DFT results

Formula & Method & Remark & n (λ = 1550 nm) \\
\hline
Ge$_{10}$Si$_{37}$Te$_{53}$ glass & r²SCAN with HSE06's shift & a learned potential made the glass & 3.231 \\
Ge$_{29}$Sb$_{24}$Se$_{37}$Te$_{10}$ glass & r²SCAN with HSE06's shift & a learned potential made the glass & 4.113 \\